Computed values

Compound; Space group; Case; Theory; Result
αII-O5PV; -; calculated at 300 K; r2SCAN+rVV10; "median vg (heat carriers, highest-κ direction) 3.0 km/s; median τph (heat carriers, highest-κ direction) 9.0 ps"
Cs2H4Mg; I4/mmm, No. 139; calculated at 300 K; r2SCAN; "median group velocity vg of the heat carriers in the most thermally resistive direction 0.83 km/s; median heat-carrier lifetime in the least thermally conductive direction 31 ps"